DFT results

Formula, Space group, Method, Result
Pb2ZrTiO6, "I4mm, tetragonal", SevenNet-0 (machine-learned potential), unit-cell volume (20 atoms) 284.7 Å³
Ba4BiO6, R-3c, DFT-r2SCAN, "unit-cell volume (hexagonal axes, Z = 6) 1261 Å³"
rock-salt MgPo, -, DFT-r2SCAN, unit-cell volume 230.8 Å³; number of atoms in the cell 8
La2IrGe2, "C2/m, monoclinic", DFT-r2SCAN, unit-cell volume (20 atoms) 486.6 Å³
Pb2SeS3, "Pmc21, orthorhombic", PET-OMat-S (machine-learned potential), unit-cell volume 301.4 Å³; number of formula units Z 2